When the lanthanum indium carbide La9In4C (No. 87) is calculated with DFT (r2SCAN), the cell volume (Z = 2) is 909.7 Å³.
We ran DFT (r2SCAN) on Mn3Pd6Pb (P4/mmm) and found that its unit cell volume is 312.2 Å³ and its number of atoms in the cell is 20.